DFT results

r2SCAN run on alpha-Ga2O3 (space group R-3c) finished: unit-cell volume (hexagonal axes) = 289.2 Å³, number of atoms in the cell = 30, volume per atom = 9.641 Å³
r2SCAN run on Hf3Au8In13 (space group R3m, #160) finished: unit-cell volume (hexagonal axes, Z = 3) = 1656 Å³
PBEsol run on bcc Na finished: unit-cell volume (2 atoms) = 72.65 Å³
HSE06 run on IrNiGe (space group P4/nmm) finished: unit-cell volume (Z = 2) = 78.01 Å³
rVV10 run on TaPdNiTe3 (space group P2_1/m, #11) finished: unit-cell volume (Z = 2) = 295.0 Å³
r2SCAN run on CdSnZn2Te4 (space group C2/m) finished: unit-cell volume (Z = 2) = 424.2 Å³, volume per atom = 26.51 Å³
PBEsol run on PdNi2 (space group P-3m1, #164) finished: unit-cell volume (3 atoms) = 35.99 Å³, volume per atom = 12.00 Å³
r2SCAN run on Nb4CAs2 (space group Pbam, #55) finished: unit-cell volume = 224.3 Å³, number of formula units Z = 2
r2SCAN run on NaZn2ReN4 (space group P-1, #2) finished: unit-cell volume (16 atoms) = 209.1 Å³, volume per atom = 13.07 Å³
r2SCAN run on Al5InAs6 (space group P-31m, #162) finished: unit-cell volume = 228.0 Å³, number of atoms in the cell = 12, volume per atom = 19.00 Å³
vdW-DF-cx run on argyrodite-type Ag7AsS6 finished: unit-cell volume = 1114 Å³, number of formula units Z = 4
LDA+U run on Na2TiWO6 (space group R3, #146) (remark: doubtful) finished: unit-cell volume (hexagonal axes, Z = 3) = 326.0 Å³
PBE run on PdN2 (space group I4_1/amd, #141) finished: unit-cell volume = 152.4 Å³, number of formula units Z = 4, volume per atom = 12.70 Å³
EAM (force field) run on Co7Ag (space group Fmm2, #42) finished: unit-cell volume = 383.2 Å³, number of atoms in the cell = 32, volume per atom = 11.98 Å³
EAM (force field) run on Fe3Co3Pt2Ni2 (space group Pm, #6) (remark: doubtful: it relaxed to a cell whose proportions differ from the given one's by over 8%) finished: unit-cell volume (10 atoms) = 114.7 Å³, volume per atom = 11.47 Å³
r2SCAN run on (H3O)Rb2(HSO4)(SO4)·H2O (space group P1, #1) finished: unit-cell volume (20 atoms) = 309.0 Å³, volume per atom = 15.45 Å³
PBE run on Zn4SeTe3 (space group R3m) finished: unit-cell volume (hexagonal axes) = 679.1 Å³, number of formula units Z = 3, volume per atom = 28.29 Å³
vdW-DF3-opt2 run on hcp In (space group P63/mmc) finished: unit-cell volume (2 atoms) = 54.37 Å³
PET-MAD-S 1.6 (machine-learned potential) run on Sn4PSe3 (space group I4/mmm, #139) finished: unit-cell volume (16 atoms) = 412.2 Å³
PBEsol run on Zr3Pd4P4 (space group I-42m, #121) finished: unit-cell volume (22 atoms) = 371.7 Å³
r2SCAN+SOC run on NaBaAs (space group F-43m, #216) finished: unit-cell volume (12 atoms) = 420.1 Å³, volume per atom = 35.01 Å³
r2SCAN run on Pb2BiTaO6 (space group P4/mmm, #123) finished: unit-cell volume = 152.5 Å³, number of formula units Z = 1, volume per atom = 15.25 Å³
PBE+U run on Cd2Mn2Nb2O9 (space group P-3c1, #165) finished: unit-cell volume (30 atoms) = 386.7 Å³
PET-OMat-S (machine-learned potential) run on Na2Ba6PN (space group P-3m1, #164) finished: unit-cell volume (Z = 1) = 491.2 Å³, volume per atom = 49.12 Å³